Computed values

amorphous B-doped SiO2 (13 cation % B) by r2SCAN+rVV10 (remark: a learned potential made the glass; the cells have voids) => mean Born effective charge of boron 2.18 e, mean Born effective charge of oxygen -1.59 e, mean Born effective charge of silicon 3.21 e
amorphous La63Nb37 oxide by r2SCAN+rVV10 (remark: a learned potential made the glass) => mean Born effective charge of lanthanum 4.27 e, mean Born effective charge of niobium 5.44 e, mean Born effective charge of oxygen -2.51 e